Simulation summary

When orthorhombic Sn2Pd2Ba3 [Pbcm] is calculated with r²SCAN, the magnetic moment is 0.00 μB per formula unit. When Cr4CAsP [P-62m] is calculated with GGA-PBE, the magnetic moment per formula unit is 0.00 μB. We ran r²SCAN on FePt [Pm-3m] (remark: not the ground state) and found that its magnetic moment is 3.63 μB per formula unit. We ran r2SCAN+D4 on trigonal Al2GaSe3Br2 [P-3m1] and found that its total magnetic moment is 0.00 μB/formula unit. We ran r2SCAN+rVV10 on orthorhombic CuAgF5 [Cmcm] and found that its magnetic moment is 1.00 μB per formula unit. We ran r2SCAN+rVV10 on monoclinic BaSiOS2 [P21] and found that its total spin moment is 0.00 μB per formula unit. When Zn3S2F2 [I-4m2] is calculated with r²SCAN, the net magnetic moment is 0.00 μB/formula unit. When trigonal AlIr3FeLi [P3m1] is calculated with r²SCAN, the net moment m per formula unit is 0.00 Bohr magnetons. We ran r²SCAN on rhombohedral AuMgYO3 [R-3m] and found that its magnetic moment is 0.00 μB/formula unit. We ran r2SCAN+U on Mg2VO5 [Pnnm] (remark: the magnetic order is undecided) and found that its net moment is 1.00 μB/formula unit. We ran r2SCAN+rVV10 on YbPdBi [F-43m] (remark: the magnetic order is undecided) and found that its magnetic moment is 0.44 μB/formula unit. When ScTi2NiO6 [R3] is calculated with PBEsol+SOC (remark: another spin order may be lower), the net magnetic moment is 1.00 μB/formula unit. When trigonal Cu2BiLaSe4 [P3m1] is calculated with r²SCAN, the net magnetic moment is 0.00 μB per formula unit. When NaFeO6Br [P312] is calculated with SCAN (remark: another spin order may be lower), the net moment per formula unit is 2.00 μB. When trigonal MnLiSe2 [P3m1] is calculated with r²SCAN, the net moment per formula unit is 4.0 μB. When hexagonal In2SrAs2 [P63/mmc] is calculated with HSE06, the total spin moment is 0.00 μB per formula unit. When tetragonal Ru2NaAs2 [I4/mmm] is calculated with r2SCAN+rVV10, the magnetic moment per formula unit is 0.00 μB. When hexagonal In2Zn2S5 [P63mc] is calculated with r2SCAN+rVV10, the total magnetic moment per formula unit is 0.00 μB. When monoclinic PdIrCa4 [C2/c] is calculated with r²SCAN, the magnetic moment is 0.00 μB/formula unit. When tetragonal Al4Nb [I4/m] is calculated with r²SCAN, the magnetic moment is 0.00 μB/formula unit. We ran GGA-PBE on NaGd3F10 [R3m] and found that its net moment per formula unit is 21.0 μB. When triclinic Mn2GeSi4O12 [P1] is calculated with r2SCAN+U+rVV10, the total spin moment per formula unit is 0.00 μB. We ran r2SCAN+rVV10 on tetragonal Ga2CdSiAs4 [I-4] and found that its total magnetic moment per formula unit is 0.00 μB. When rhombohedral CsSbF6 [R-3] is calculated with r2SCAN+rVV10, the magnetic moment is 0.00 μB per formula unit.